Calculations on Sr2ScNpO6 (P21/c) with r2SCAN+U yield a cell volume V of 285.0 Å³, a number of formula units Z of 2 and a volume per atom of 14.25 Å³.
Calculations on LaTa3O9 (Pnma, No. 62) with r²SCAN yield a cell volume V of 634.4 Å³ and a number of atoms in the cell of 52.
With r2SCAN+U, we obtain for Lu2WO6 (P2/c, No. 13) a cell volume V of 429.5 Å³, a number of atoms in the cell of 36 and a volume per atom of 11.93 Å³.
With r²SCAN, we obtain for In2PSb (R3m, No. 160) a cell volume V (hexagonal axes) of 363.9 Å³ and a number of formula units Z of 3.
With WC, we obtain for SrCu5 (F-43m, No. 216) a cell volume V (24 atoms) of 351.7 Å³.
With GGA-PBE, we obtain for Ba3Ti2NbO9 (P-3m1, No. 164) a cell volume V of 202.0 Å³ and a number of formula units Z of 1.
With r²SCAN, we obtain for NiPSe (P2_13, No. 198) a cell volume V of 185.0 Å³ and a number of atoms in the cell of 12.
Calculations on Mg3Au2InGe3 (Cm) with GGA-PBEsol yield a cell volume V of 361.4 Å³ and a number of atoms in the cell of 18.